- YZnSn in P63/mmc, neutral Y vacancy, site 2b at 0 0 0.25, Y-rich: DFT-r2SCAN unrelaxed defect formation energy 3.32 eV
- Nb2CAs MAX phase, neutral missing carbon atom, C-rich: DFT-r2SCAN unrelaxed defect formation energy 1.87 eV, change in net magnetisation 0.0 μB
- CsMn(SCN)3 in P2_1/c, No. 14, neutral missing carbon atom, site 4e at 0.04 0.6 0.08, C-rich: DFT-r2SCAN unrelaxed defect formation energy 5.11 eV, change in net magnetisation 2 μB